{"compound": "N-melilite (Y₂Si₃O₃N₄)", "method": "r2SCAN", "unit cell volume (24 atoms) [Å³]": 282.5, "volume per atom [Å³]": 11.77}
{"compound": "tetragonal Ho₂MgGe₂", "space_group": "P4/mbm", "method": "r2SCAN", "volume of the unit cell [Å³]": 218.4, "number of formula units Z": 2}
{"compound": "rhombohedral NaRuO₃", "space_group": "R3̄", "method": "r2SCAN", "unit cell volume (hexagonal axes, 30 atoms) [Å³]": 367.8, "volume per atom [Å³]": 12.26}
{"compound": "cubic Mg₃PCl₃", "space_group": "Pm3̄m", "method": "PET-OMat-S (machine-learned potential)", "unit cell volume (7 atoms) [Å³]": 143.9}
{"compound": "hexagonal WMo₆C₇", "space_group": "P6̄m2", "method": "PBE", "unit cell volume [Å³]": 146.2, "number of atoms in the cell": 14}
{"compound": "orthorhombic In₄S₃", "space_group": "Pnnm", "method": "r²SCAN+rVV10", "unit cell volume (28 atoms) [Å³]": 709.5, "volume per atom [Å³]": 25.34}
{"compound": "orthorhombic Ca₄MgTe₃S₂", "space_group": "Imm2", "method": "PBEsol", "unit cell volume (Z = 2) [Å³]": 534.0}
{"compound": "tetragonal K₄OBrI", "space_group": "I4mm", "method": "HSE06", "cell volume (Z = 2) [Å³]": 472.2}
{"compound": "orthorhombic Sr₂ZrSnO₆", "space_group": "Amm2", "method": "PBEsol", "unit cell volume [Å³]": 275.8, "number of atoms in the cell": 20}
{"compound": "Cd3HgZn2Te6", "space_group": "P3m1", "method": "PBEsol", "volume of the unit cell [Å³]": 385.0, "number of formula units Z": 1}
{"compound": "tetragonal SrBaHf₂O₆", "space_group": "P4/mmm", "method": "MACE-MPA-0 (machine-learned potential)", "cell volume [Å³]": 145.2, "number of atoms in the cell": 10}
{"compound": "alpha-PbO", "space_group": "P4/nmm", "method": "optB88-vdW", "unit-cell volume (Z = 2) [Å³]": 85.84}